Simulation summary

r2SCAN+rVV10 run on KBaScCl₆ in P3̄1c finished: E_hull = 57 meV per atom, E_coh per atom = 4.29 eV per atom, theoretical density = 2.59 g/cm3
r2SCAN meta-GGA run on UAs in R-3m finished: imaginary dielectric function ε_2 (interband only) at 0.5 eV = 24, imaginary dielectric function ε_2 (interband only) at 0.75 eV = 18, imaginary dielectric function ε_2 (interband only) at 1 eV = 15, imaginary dielectric function ε_2 (interband only) at 1.25 eV = 11, imaginary dielectric function ε_2 (interband only) at 1.5 eV = 9.0, imaginary dielectric function ε_2 (interband only) at 2 eV = 8.5
r2SCAN meta-GGA run on BaScGa₂ in P4/mmm finished: worst-axis ρ_0λ = 27.4 ×10⁻¹⁶ Ω m²
r2SCAN meta-GGA run on ScCo3Zn9 in C2/m finished: principal EFG component V_zz at the Sc site = 2.75 ×10²¹ V/m², asymmetry parameter η of the Sc EFG tensor = 0.70, magnitude of the Sc quadrupole coupling constant = 14.6 MHz, highest nuclear quadrupole resonance frequency of scandium = 2.97 MHz